Computed values

r2SCAN meta-GGA run on SrSnN2 [I-42d] finished: me* (DOS) = 0.26 m_e, effective conduction band density of states (300 K) = 3.3e+18 cm^-3, spacing of the two lowest CBs = 2.58 eV, hole eff. mass = 1.0 m_e, effective hole mass for density of states calculations = 1.5 m_e, effective valence band density of states (300 K) = 4.4e+19 cm^-3